Simulation summary

At the HSE06 level, a Ga-site vacancy adjacent to Sn replacing Ga in monoclinic Ga2O3 (remark: Sn_Ga–v_Ga(+2) can rearrange into a lower defect; the host may rearrange around Sn_Ga–v_Ga(+2); Sn_Ga–v_Ga can rearrange into a lower defect) shows a transition level above valence band (+2/0) of 1.28 eV and a transition level below conduction band (+2/0) of 2.90 eV.
At the r2SCAN with HSE06 band edges level, interstitial H in LaV3O9 (space group P21/m) shows a transition level above valence band (+1/0) of 2.44 eV and a transition level below conduction band (+1/0) of 1.76 eV.
At the HSE06 level, Li replacing Ca in Ca(OH)Cl (space group P63mc, hexagonal) shows a transition level above valence band (+1/-1) of 1.32 eV and a transition level below conduction band (+1/-1) of 5.57 eV.
According to DD-RSH-CAM, H at an interstitial site in HgCd2Se3 (space group Cc, monoclinic) has a transition level above valence band (+1/0) of 1.27 eV and a transition level below conduction band (+1/0) of 0.00 eV.
According to r2SCAN with HSE06 band edges, H at an interstitial site in double perovskite Sr2ScTaO6 (space group P21/c, monoclinic) has a transition level above valence band (+1/-1) of 4.12 eV and a transition level below conduction band (+1/-1) of 0.97 eV.
According to r2SCAN with HSE06 band edges, Ce replacing Mg in MgGeN2 (space group Cm, monoclinic) (on the 2a site, fractional coordinates 0.25, 0, 0.75) (remark: further charges may be stable) has a transition level above valence band (+2/+1) of 1.18 eV and a transition level below conduction band (+2/+1) of 1.58 eV.
According to HSE06, F replacing O in RbNa2BO3 (space group Pmmn, orthorhombic) (Wyckoff position 2b at (0.25, 0.75, 0.96)) has a transition level above valence band (+1/0) of 4.21 eV, a transition level below conduction band (+1/0) of 0.64 eV, a transition level above valence band (0/-1) of 4.52 eV and a transition level below conduction band (0/-1) of 0.33 eV.
According to HSE06, an O-site vacancy adjacent to Ti replacing Hf in hafnon (HfSiO4) has a transition level above valence band (-1/-2) of 5.74 eV and a transition level below conduction band (-1/-2) of 1.50 eV.
According to r2SCAN+rVV10 with HSE06 band edges, Cl vacancy in TbAl3Cl12 (space group P3112) (site 6c at 0.01 0.18 0.51) (remark: 4f levels left out) has a transition level above valence band (+1/0) of 3.59 eV, a transition level below conduction band (+1/0) of 2.06 eV, a transition level above valence band (0/-1) of 3.82 eV and a transition level below conduction band (0/-1) of 1.83 eV.
At the HSE06 level, an O-site vacancy in YZnPO (space group R-3m, rhombohedral) (remark: further charges may be stable) shows a transition level above valence band (+2/+1) of 0.36 eV, a transition level below conduction band (+2/+1) of 1.68 eV, a transition level above valence band (+1/0) of 0.95 eV and a transition level below conduction band (+1/0) of 1.09 eV.
At the HSE06 level, the Be self-interstitial in Zn3BeO4 (space group Pmn21, orthorhombic) (remark: further charges may be stable) shows a transition level above valence band (+2/+1) of 3.26 eV, a transition level below conduction band (+2/+1) of 0.22 eV, a transition level above valence band (+1/0) of 3.43 eV and a transition level below conduction band (+1/0) of 0.06 eV.
According to HSE06, Si replacing Al in chalcopyrite LiAlTe2 has a transition level above valence band (+1/0) of 1.97 eV, a transition level below conduction band (+1/0) of 1.11 eV, a transition level above valence band (0/-1) of 2.12 eV and a transition level below conduction band (0/-1) of 0.96 eV.